Within r²SCAN+rVV10, Tl2AgBaBr5 (Cmc2_1) is found to have an EFG tensor eigenvalue Vzz for Ag of 5.90 ×10²¹ V/m², a quadrupole asymmetry parameter for silver of 0.05, an EFG tensor eigenvalue Vzz for Ba of 4.55 ×10²¹ V/m², a quadrupole asymmetry parameter for barium of 0.43, a Ba quadrupolar coupling constant CQ (absolute value) of 26.0 MHz and a position of the highest-frequency peak in the barium NQR spectrum of 13.4 MHz.
ScRhB4 (Cmmm) was studied in r²SCAN, where its EFG tensor eigenvalue Vzz for Sc equals 0.23 ×10²¹ V/m², its quadrupole asymmetry parameter for scandium equals 0.46, its Sc quadrupolar coupling constant CQ (absolute value) equals 1.25 MHz, its position of the highest-frequency peak in the scandium NQR spectrum equals 0.262 MHz, its EFG tensor eigenvalue Vzz for Rh equals 1.62 ×10²¹ V/m² and its quadrupole asymmetry parameter for rhodium equals 0.70.
Within r²SCAN+rVV10, Sb3As2 (R-3m) is found to have an EFG tensor eigenvalue Vzz for As of -0.44 ×10²¹ V/m², a quadrupole asymmetry parameter for arsenic of 0.00, an As quadrupolar coupling constant CQ (absolute value) of 3.34 MHz and a position of the highest-frequency peak in the arsenic NQR spectrum of 1.67 MHz.
YSc2CuAl3Ge2 (Amm2) was studied in r²SCAN, where its EFG tensor eigenvalue Vzz for Y equals 1.74 ×10²¹ V/m², its quadrupole asymmetry parameter for yttrium equals 0.35, its EFG tensor eigenvalue Vzz for Sc equals 0.61 ×10²¹ V/m², its quadrupole asymmetry parameter for scandium equals 0.07, its Sc quadrupolar coupling constant CQ (absolute value) equals 3.26 MHz and its position of the highest-frequency peak in the scandium NQR spectrum equals 0.698 MHz.
C24H38Si2 (P-1) was studied in r²SCAN+rVV10, where its EFG tensor eigenvalue Vzz for Si equals 2.72 ×10²¹ V/m² and its quadrupole asymmetry parameter for silicon equals 0.39.
Pd12Au3Ga (P4/mmm) was studied in r²SCAN, where its EFG tensor eigenvalue Vzz for Ga equals -1.30 ×10²¹ V/m², its quadrupole asymmetry parameter for gallium equals 0.00, its Ga quadrupolar coupling constant CQ (absolute value) equals 5.36 MHz and its position of the highest-frequency peak in the gallium NQR spectrum equals 2.68 MHz.
Within r²SCAN+rVV10, CsCmTe4 (P4/nbm) is found to have an EFG tensor eigenvalue Vzz for Cs of -5.79 ×10²¹ V/m², a quadrupole asymmetry parameter for cesium of 0.00, a Cs quadrupolar coupling constant CQ (absolute value) of 0.480 MHz, a position of the highest-frequency peak in the cesium NQR spectrum of 0.103 MHz, an EFG tensor eigenvalue Vzz for Te of 72.2 ×10²¹ V/m² and a quadrupole asymmetry parameter for tellurium of 0.19.
RbAgCrO4 (P31c) was studied in r²SCAN, where its EFG tensor eigenvalue Vzz for Cr equals -0.126 ×10²¹ V/m², its quadrupole asymmetry parameter for chromium equals 0.00, its Cr quadrupolar coupling constant CQ (absolute value) equals 0.455 MHz and its position of the highest-frequency peak in the chromium NQR spectrum equals 0.228 MHz.
Cs3U3SnS8 (R-3m) was studied in r²SCAN+rVV10, where its EFG tensor eigenvalue Vzz for Cs equals -13.0 ×10²¹ V/m², its quadrupole asymmetry parameter for cesium equals 0.71, its Cs quadrupolar coupling constant CQ (absolute value) equals 1.08 MHz, its position of the highest-frequency peak in the cesium NQR spectrum equals 0.219 MHz, its EFG tensor eigenvalue Vzz for Sn equals -1.00 ×10²¹ V/m² and its quadrupole asymmetry parameter for tin equals 0.00.
ZrTiCr4 (F-43m) was studied in r²SCAN, where its EFG tensor eigenvalue Vzz for Zr equals 2.67 ×10²¹ V/m², its quadrupole asymmetry parameter for zirconium equals 0.10, its Zr quadrupolar coupling constant CQ (absolute value) equals 11.4 MHz, its position of the highest-frequency peak in the zirconium NQR spectrum equals 3.40 MHz, its EFG tensor eigenvalue Vzz for Ti equals -1.32 ×10²¹ V/m² and its quadrupole asymmetry parameter for titanium equals 0.23.
TmMnGe (P-62m) was studied in r²SCAN, where its EFG tensor eigenvalue Vzz for Mn equals -2.51 ×10²¹ V/m², its quadrupole asymmetry parameter for manganese equals 0.07, its Mn quadrupolar coupling constant CQ (absolute value) equals 20.1 MHz and its position of the highest-frequency peak in the manganese NQR spectrum equals 6.01 MHz.
Cs2Y6N2Te7 (C2/m) was studied in r²SCAN+rVV10, where its EFG tensor eigenvalue Vzz for Cs equals 6.77 ×10²¹ V/m², its quadrupole asymmetry parameter for cesium equals 0.26, its Cs quadrupolar coupling constant CQ (absolute value) equals 0.562 MHz, its position of the highest-frequency peak in the cesium NQR spectrum equals 0.120 MHz, its EFG tensor eigenvalue Vzz for N equals 1.73 ×10²¹ V/m² and its quadrupole asymmetry parameter for nitrogen equals 0.84.
YScCS (R3m) was studied in r²SCAN, where its EFG tensor eigenvalue Vzz for Y equals 0.90 ×10²¹ V/m², its quadrupole asymmetry parameter for yttrium equals 0.00, its EFG tensor eigenvalue Vzz for Sc equals 0.45 ×10²¹ V/m², its quadrupole asymmetry parameter for scandium equals 0.00, its Sc quadrupolar coupling constant CQ (absolute value) equals 2.38 MHz and its position of the highest-frequency peak in the scandium NQR spectrum equals 0.511 MHz.
Mg2Pd2Pt4B (I4/mmm) was studied in r²SCAN, where its EFG tensor eigenvalue Vzz for Mg equals -0.27 ×10²¹ V/m², its quadrupole asymmetry parameter for magnesium equals 0.00, its Mg quadrupolar coupling constant CQ (absolute value) equals 1.28 MHz, its position of the highest-frequency peak in the magnesium NQR spectrum equals 0.384 MHz and its quadrupole asymmetry parameter for palladium equals 0.00.
Within r²SCAN, MgHfNi2Bi2 (I-42d) is found to have an EFG tensor eigenvalue Vzz for Mg of 0.066 ×10²¹ V/m², a quadrupole asymmetry parameter for magnesium of 0.00, a Mg quadrupolar coupling constant CQ (absolute value) of 0.318 MHz, a position of the highest-frequency peak in the magnesium NQR spectrum of 0.095 MHz, an EFG tensor eigenvalue Vzz for Hf of -1.09 ×10²¹ V/m² and a quadrupole asymmetry parameter for hafnium of 0.00.
Within r²SCAN+rVV10, Ni5SnS2 (I4/mmm) is found to have an EFG tensor eigenvalue Vzz for Sn of 0.87 ×10²¹ V/m², a quadrupole asymmetry parameter for tin of 0.00, an EFG tensor eigenvalue Vzz for S of -1.78 ×10²¹ V/m², a quadrupole asymmetry parameter for sulfur of 0.00, a S quadrupolar coupling constant CQ (absolute value) of 3.00 MHz and a position of the highest-frequency peak in the sulfur NQR spectrum of 1.50 MHz.
Within r²SCAN, Zr2PdCu (Amm2) is found to have an EFG tensor eigenvalue Vzz for Pd of 9.76 ×10²¹ V/m², a quadrupole asymmetry parameter for palladium of 0.16, a Pd quadrupolar coupling constant CQ (absolute value) of 156 MHz, a position of the highest-frequency peak in the palladium NQR spectrum of 46.5 MHz, an EFG tensor eigenvalue Vzz for Cu of 3.99 ×10²¹ V/m² and a quadrupole asymmetry parameter for copper of 0.17.
Within r²SCAN+U+rVV10, Rb2MnCl4F2 (I4/mmm) is found to have an EFG tensor eigenvalue Vzz for Rb of -1.89 ×10²¹ V/m², a quadrupole asymmetry parameter for rubidium of 0.00, a Rb quadrupolar coupling constant CQ (absolute value) of 6.10 MHz, a position of the highest-frequency peak in the rubidium NQR spectrum of 3.05 MHz, an EFG tensor eigenvalue Vzz for Mn of -4.94 ×10²¹ V/m² and a quadrupole asymmetry parameter for manganese of 0.00.
C8H24InPSi2 (P-1) was studied in r²SCAN+rVV10, where its EFG tensor eigenvalue Vzz for In equals -26.4 ×10²¹ V/m², its quadrupole asymmetry parameter for indium equals 0.83, its In quadrupolar coupling constant CQ (absolute value) equals 493 MHz, its position of the highest-frequency peak in the indium NQR spectrum equals 77.3 MHz, its EFG tensor eigenvalue Vzz for P equals 2.13 ×10²¹ V/m² and its quadrupole asymmetry parameter for phosphorus equals 0.97.
C16H19N2Sb (P-1) was studied in r²SCAN+rVV10, where its EFG tensor eigenvalue Vzz for Sb equals -39.5 ×10²¹ V/m², its quadrupole asymmetry parameter for antimony equals 0.23, its Sb quadrupolar coupling constant CQ (absolute value) equals 519 MHz and its position of the highest-frequency peak in the antimony NQR spectrum equals 154 MHz.
Within r²SCAN, Fe3GaSn2 (P6/mmm) is found to have an EFG tensor eigenvalue Vzz for Fe of 4.86 ×10²¹ V/m², a quadrupole asymmetry parameter for iron of 0.94, an EFG tensor eigenvalue Vzz for Ga of 20.7 ×10²¹ V/m², a quadrupole asymmetry parameter for gallium of 0.00, a Ga quadrupolar coupling constant CQ (absolute value) of 85.5 MHz and a position of the highest-frequency peak in the gallium NQR spectrum of 42.7 MHz.
Sr2CoN2 (C2/m) was studied in r²SCAN, where its EFG tensor eigenvalue Vzz for Co equals -2.70 ×10²¹ V/m², its quadrupole asymmetry parameter for cobalt equals 0.48, its Co quadrupolar coupling constant CQ (absolute value) equals 27.5 MHz and its position of the highest-frequency peak in the cobalt NQR spectrum equals 5.74 MHz.
Within r²SCAN+rVV10, K3InAs2 (Ibam) is found to have an EFG tensor eigenvalue Vzz for In of 0.56 ×10²¹ V/m², a quadrupole asymmetry parameter for indium of 0.81, an In quadrupolar coupling constant CQ (absolute value) of 10.5 MHz, a position of the highest-frequency peak in the indium NQR spectrum of 1.65 MHz, an EFG tensor eigenvalue Vzz for As of -16.2 ×10²¹ V/m² and a quadrupole asymmetry parameter for arsenic of 0.03.
Within r²SCAN, NaLi3Zn4F12 (Im-3) is found to have an EFG tensor eigenvalue Vzz for Na of 0.00 ×10²¹ V/m², an EFG tensor eigenvalue Vzz for Li of 0.31 ×10²¹ V/m², a quadrupole asymmetry parameter for lithium of 0.13, a Li quadrupolar coupling constant CQ (absolute value) of 0.303 MHz, a position of the highest-frequency peak in the lithium NQR spectrum of 0.152 MHz and an EFG tensor eigenvalue Vzz for Zn of 0.26 ×10²¹ V/m².
Rb3AcBi2Se6 (C2/m) was studied in r²SCAN+rVV10, where its EFG tensor eigenvalue Vzz for Bi equals -1.98 ×10²¹ V/m², its quadrupole asymmetry parameter for bismuth equals 0.02, its Bi quadrupolar coupling constant CQ (absolute value) equals 20.2 MHz, its position of the highest-frequency peak in the bismuth NQR spectrum equals 3.36 MHz, its EFG tensor eigenvalue Vzz for Ac equals 13.0 ×10²¹ V/m² and its quadrupole asymmetry parameter for actinium equals 0.02.
Within r²SCAN, ZrTi2W (P4/mmm) is found to have an EFG tensor eigenvalue Vzz for Zr of -6.16 ×10²¹ V/m², a quadrupole asymmetry parameter for zirconium of 0.00, a Zr quadrupolar coupling constant CQ (absolute value) of 26.2 MHz, a position of the highest-frequency peak in the zirconium NQR spectrum of 7.86 MHz, an EFG tensor eigenvalue Vzz for Ti of 1.72 ×10²¹ V/m² and a quadrupole asymmetry parameter for titanium of 0.00.
Within r²SCAN, YMn4Ga4Al4 (I4/mmm) is found to have an EFG tensor eigenvalue Vzz for Y of 4.70 ×10²¹ V/m², a quadrupole asymmetry parameter for yttrium of 0.00, an EFG tensor eigenvalue Vzz for Mn of -5.22 ×10²¹ V/m², a quadrupole asymmetry parameter for manganese of 0.21, a Mn quadrupolar coupling constant CQ (absolute value) of 41.6 MHz and a position of the highest-frequency peak in the manganese NQR spectrum of 12.4 MHz.
Within r²SCAN, Sr2AgSn6 (Amm2) is found to have an EFG tensor eigenvalue Vzz for Ag of -4.63 ×10²¹ V/m² and a quadrupole asymmetry parameter for silver of 0.29.
Within r²SCAN+U, iron(III) oxyfluoride (Pmn2_1) is found to have an EFG tensor eigenvalue Vzz for F of -8.10 ×10²¹ V/m² and a quadrupole asymmetry parameter for fluorine of 0.53.
Zr2IrSi2 (Immm) was studied in r²SCAN, where its EFG tensor eigenvalue Vzz for Zr equals -0.68 ×10²¹ V/m², its quadrupole asymmetry parameter for zirconium equals 0.52, its Zr quadrupolar coupling constant CQ (absolute value) equals 2.91 MHz, its position of the highest-frequency peak in the zirconium NQR spectrum equals 0.833 MHz and its EFG tensor eigenvalue Vzz for Si equals 2.45 ×10²¹ V/m².
Within r²SCAN+rVV10, KInSiSe3 (P-1) is found to have an EFG tensor eigenvalue Vzz for K of 0.87 ×10²¹ V/m², a quadrupole asymmetry parameter for potassium of 0.31, a K quadrupolar coupling constant CQ (absolute value) of 1.26 MHz, a position of the highest-frequency peak in the potassium NQR spectrum of 0.642 MHz, an EFG tensor eigenvalue Vzz for In of -8.31 ×10²¹ V/m² and a quadrupole asymmetry parameter for indium of 0.49.
Cs2Hg3CdF12 (R-3m) was studied in r²SCAN, where its EFG tensor eigenvalue Vzz for Cs equals -1.03 ×10²¹ V/m², its quadrupole asymmetry parameter for cesium equals 0.00, its Cs quadrupolar coupling constant CQ (absolute value) equals 0.085 MHz, its position of the highest-frequency peak in the cesium NQR spectrum equals 0.018 MHz, its EFG tensor eigenvalue Vzz for Cd equals 4.06 ×10²¹ V/m² and its quadrupole asymmetry parameter for cadmium equals 0.00.